Simulation summary

rhombohedral N₃H₁₂PbBiGe₂Te₄F₄ (R3m, no. 160) by optB86b-vdW → ΔH_f -0.76 eV per atom